RhV₂O₆ (#136)
functional: DFT-r2SCAN
cell volume (Z = 2): 179.1 Å³

AlB₃P₄ (#44)
functional: DFT (LDA)
unit cell volume: 270.5 Å³
number of atoms in the cell: 16

Hf₂V₃Si (#194)
functional: DFT-r2SCAN
unit-cell volume: 197.0 Å³
number of atoms in the cell: 12

lithium bromide (#221)
functional: DFT-PBEsol
cell volume (2 atoms): 41.54 Å³

ScAlB2N4 (Pm)
functional: PET-OMat-S (machine-learned potential)
unit-cell volume: 78.13 Å³
number of formula units Z: 1
volume per atom: 9.766 Å³

GaAlO₃ (#155)
functional: DFT-PBEsol
unit-cell volume (hexagonal axes): 274.0 Å³
number of formula units Z: 6

Sn2Pb3SeTe4 (I4/mmm)
functional: PET-OMAD-S (machine-learned potential)
cell volume: 629.7 Å³
number of formula units Z: 2

MnPd₄Au₄ (#139)
functional: DFT-r2SCAN
volume of the conventional unit cell (18 atoms): 288.5 Å³
volume per atom: 16.03 Å³